Computed values

r2SCAN run on Fe2RhPt5 (space group Pbam) finished: partial DOS of Fe 3d states at E_F per eV and Fe atom = 0.46, partial DOS of Rh 4d states at E_F per eV and Rh atom = 0.83, partial DOS of Pt 5d states at E_F per eV and Pt atom = 0.54
r2SCAN run on orthorhombic CEuF3Na2O3 (space group Pbca) finished: Bader volume averaged over Na sites = 8.6 Å^3, Bader volume averaged over Eu sites = 14.1 Å^3, Bader volume averaged over C sites = 3.3 Å^3, Bader volume averaged over O sites = 15.6 Å^3, Bader volume averaged over F sites = 14.6 Å^3
r2SCAN+rVV10 run on NaTl2InBr6 (space group R-3) finished: bromine 4p occupation number per atom = 5.4, occupied Br 4p band centre relative to the VBM = -1.40 eV
r2SCAN run on monoclinic HoO2ScSe (space group P21/m) finished: selenium 4p occupation number per atom = 4.9, occupied Se 4p band centre relative to the VBM = -1.58 eV
r2SCAN run on Zr12Al3Sb (space group Pmmm), 121Sb Mössbauer spectrum finished: chemical isomer shift of antimony with respect to InSb = 2.47 mm/s, nuclear quadrupole coupling constant of antimony = -0.56 mm/s, principal EFG component V_zz at the Sb site = 1.29 ×10²¹ V/m², η_Q(Sb) = 0.25
r2SCAN run on Rb2Ta3MoO12 (space group R-3m) finished: magnetization M = 0.1 μB/atom
HSE06 run on cubic HfRu2Si (space group Fm-3m), P_Si center finished: (+/0) charge transition level above the VBM = 0.84 eV, (+/0) charge transition level below the CBM = 0.00 eV
r2SCAN run on La2TaIr4Si3 (space group P-4m2) finished: intensity reflection coefficient at 450 nm = 45 %, intensity reflection coefficient at 550 nm = 41 %, intensity reflection coefficient at 633 nm = 42 %, intensity reflection coefficient at 650 nm = 43 %
r2SCAN run on K2TiO2Se (space group C2/c) finished: principal EFG component V_zz at the Se site = -8.53 ×10²¹ V/m², η_Q(Se) = 0.55
r2SCAN run on tetragonal MgSiTe4Tl2 (space group I-42m), uniaxial strain ε = -1.5% along [100] finished: E(ε) − E(0) = 0.596 meV atom⁻¹, applied uniaxial stress (σ > 0 for tension) = -0.401 GPa
SCAN run on Pt5CuP (space group P4/mmm), on the lattice of Pt5AgP finished: calculated band-gap energy = 0.0 eV
HSEsol run on orthorhombic Cs2Te3 (space group Pnma) finished: calculated direct gap E_g^dir = 1.55 eV, calculated E_gap with SO coupling = 1.40 eV, density = 4.98 g/cm³, signed distance to the hull of all other phases (positive above) = 5 meV atom⁻¹
r2SCAN run on tetragonal MnPd3Ti8 (space group P4/mmm) finished: principal EFG component V_zz at the Mn site = 0.43 ×10²¹ V/m², η_Q(Mn) = 0.00, magnitude of the Mn quadrupole coupling constant = 3.45 MHz, position of the highest-frequency peak in the manganese NQR spectrum = 1.03 MHz
r2SCAN run on Sc3HfP4 (space group Cmmm) finished: mean Bader charge on scandium atoms = 1.69 e, mean Bader charge on hafnium atoms = 1.91 e, mean Bader charge on phosphorus atoms = -1.74 e
r2SCAN+U run on monoclinic CrF6GaIn (space group C2) finished: magnetization M = 0.4 μB/atom
r2SCAN run on tetragonal Ba4BiSn (space group I41/amd) finished: mean Bader charge on barium atoms = 1.14 e, mean Bader charge on tin atoms = -2.49 e, mean Bader charge on bismuth atoms = -2.09 e
r2SCAN run on tetragonal CuFeTa4 (space group P4/mcc) finished: ħω_p = 2.23 eV, rms band velocity at the Fermi level = 1.95 ×10⁵ m/s, interconnect figure of merit ρλ = 21.1 ×10⁻¹⁶ Ω m², min. plasma freq. = 1.96 eV, ω_p,max = 2.68 eV, product of resistivity and electron mean free path along the most favourable axis = 15.4 ×10⁻¹⁶ Ω m²
PET-MAD-S 1.6 (machine-learned potential) run on Hf3ZnAl2 (space group P4/mmm) finished: min. optical phonon freq. at Γ (imag. as negative) = 79.21 cm^-1
r2SCAN run on cubic Al12AuY4 (space group Im-3m) finished: real part of the dielectric function at 633 nm = -0.14, imaginary part of the relative permittivity at 633 nm = 29
r2SCANh run on monoclinic ScSrTe4Y (space group P2/m) (remark: doubtful: it includes the strain energy of another functional's geometry) finished: mixing energy relative to SrY2Te4 and SrSc2Te4 in the P2/m structure = 2.250 meV atom⁻¹
r2SCAN run on Ca3BrCl5 (space group Amm2) finished: min. optical phonon freq. at Γ (imag. as negative) = 53.21 cm^-1, mean clamped-ion dielectric constant = 3.179, static refractive index n(0) averaged over directions = 1.783
HSE06 run on monoclinic CrHfKS4 (space group Pm) finished: calculated band-gap energy = 2.2 eV
r2SCAN, against HSE06's band edges run on Cu2BeSiTe4 (space group I-4), interstitial H finished: donor ionization energy ΔE_D from the conduction band edge = 0.95 eV, acceptor level position above E_v = 0.39 eV, deepest defect energy level (above the VBM or below the CBM, whichever is closer) = 0.39 eV, E_f(H_i⁺, E_F = E_VBM) = 1.55 eV
r2SCAN run on orthorhombic La2O6W (space group Pbca) finished: oxygen 2p occupation number per atom = 4.8, occupied O 2p band centre relative to the VBM = -1.87 eV
r2SCAN+rVV10 run on rhombohedral K4Pu3S8Th (space group R-3m) finished: DOS(E_F) (with SOC) = 0.61 per eV per atom
HSE06+D3(BJ) run on triclinic C34H20F4O2 (space group P-1), at 3 gigapascals (remark: doubtful) finished: m_h* (harmonic average over directions) = 1.600 m_e
r2SCAN+U run on triclinic CaCrO7P2 (space group P-1) finished: B_0 = 67 GPa
r2SCAN + SOC run on Lu3AlO6 (space group R-3), holes (remark: The holes are so heavy that they may hop rather than move in bands, which the calculation assumes) finished: S at carrier concentration 1e+18 cm⁻³ and T = 600 K = 809 uV/K, S at carrier concentration 1e+19 cm⁻³ and T = 600 K = 610 uV/K, S at carrier concentration 1e+20 cm⁻³ and T = 600 K = 412 uV/K, S at carrier concentration 1e+21 cm⁻³ and T = 600 K = 215 uV/K
SevenNet-0 (machine-learned potential) run on hexagonal Cd3S2Te (space group P63mc) finished: B_0 = 42 GPa
r2SCAN run on rhombohedral NaS2Sc (space group R-3m) finished: non-SOC r2SCAN band gap = 2.06 eV
r2SCAN run on tetragonal PPt5Sn (space group P4/mmm) finished: V/N = 16 Å3/atom
r2SCAN shifted to the HSE06 gap + SOC run on UO3 (space group P212121) finished: direct absorption edge (α = 1 μm⁻¹) = 3.39 eV, calculated onset–gap separation (E_onset − E_gap) = 0.09 eV, direct absorption edge (α = 10 μm⁻¹) = 3.72 eV, absorption coefficient at 589 nm from direct transitions = 0.00 per μm, theoretical maximum power conversion efficiency of a 0.5 μm thick solar cell from direct absorption = 1.8 %